DFT results

NpOI [P4/nmm]
functional: rVV10
unit-cell volume: 149.9 Å³
number of atoms in the cell: 6